double perovskite Ba2MgWO6 [Fm-3m] (at 300 K) was studied in DFT-r2SCAN, where its frequency below which heat is carried in 100 nm grains (50%) equals 86 cm-1 and its frequency below which heat is carried in 100 nm grains (90%) equals 345 cm-1.
Within r2SCAN with spin–orbit coupling, thallium mercury chloride (Tl10Hg3Cl16) [I4/m, No. 87] is found to have a valence spin splitting of 0.00 meV, a valence spin splitting coefficient α of 0.00 eV Å, a conduction spin splitting of 0.00 meV and a conduction spin splitting coefficient α of 0.00 eV Å.
ZnErAsO [P4/nmm, No. 129] was studied in r2SCAN with spin–orbit coupling, where its undoped conductivity over relaxation time (900 K) equals 0.0023 ×10¹⁸ per Ω m s.
NiIr2InB [P4/mmm] was studied in DFT-r2SCAN, where its energy of formation equals -0.20 eV/atom.
L12 Ni3Pt (opposite spins on successive (111) layers) was studied in DFT-r2SCAN, where its net moment equals 0.00 μB/atom. As measured, Ni3Pt (Cu3Au type, Pm-3m) has a saturation moment per atom of 0.415 μB (0 K, ordered state).
Within DFT-r2SCAN, the Sc-Ir-Ga compound Sc3IrGa2 [P4/mmm, No. 123] is found to have an interband ε2 (0.5 eV) of 20, an interband ε2 (0.75 eV) of 24, an interband ε2 (1 eV) of 24, an interband ε2 (1.25 eV) of 30, an interband ε2 (1.5 eV) of 37 and an interband ε2 (2 eV) of 24.
Au2RuTe3 [C2/c] (no spin) was studied in r2SCAN+rVV10, where its energy of formation equals -0.16 eV/atom.
Within DFT-r2SCAN, the Ru-Rh-In compound RuRh2In4 [I4/mmm, No. 139] is found to have a resistivity times mean free path along worst axis of 23.2 ×10⁻¹⁶ Ω m².
Within DFT-r2SCAN, thorium cobalt carbide (Th2CoC) [Cmcm, No. 63] is found to have an absorption of a small sphere in water (400 to 700 nm) of 15 μm²/μm³ and an absorption of a small sphere in water (700 to 1350 nm) of 4.3 μm²/μm³.
a-ZrHfYON (15.9 at.% Zr, 12 at.% Hf, 7.4 at.% Y, 59.4 at.% O and 5.2 at.% N) was studied in r2SCAN+rVV10 (remark: a learned potential made the glass; this method failed its lab check; its conductivities tend to be low), where its Allen-Feldman thermal conductivity at 300 K equals 0.903 W/(m K) and its thermal diffusivity at 300 K equals 0.364 mm²/s.
Within DFT-r2SCAN, the V-Co compound VCo7 [P-6m2, No. 187] is found to have a states at the Fermi level of 0.81 per eV per atom.
lithium americium tantalum oxide (LiAm3TaO6) [R-3c, No. 167] was studied in r2SCAN shifted to the HSE06 gap, where its refractive index at long wavelengths equals 2.98, its electronic permittivity equals 8.86, its refractive index at 589 nm equals 3.40, its birefringence at long wavelengths equals 0.081, its birefringence at 589 nm equals 0.254 and its onset of direct absorption at 1 per μm equals 1.45 eV.